Q: What does DFT-PBEsol give for AgPt₂S₃ (space group #164)?
A: The volume of the conventional unit cell (12 atoms) is 215.6 Å³ and the volume per atom is 17.97 Å³.

Task: estimate the vdW-DF2 result for NaP₂S₆Yb (space group #2).
Answer: volume of the conventional unit cell 489.6 Å³, number of formula units Z 2 and volume per atom 24.48 Å³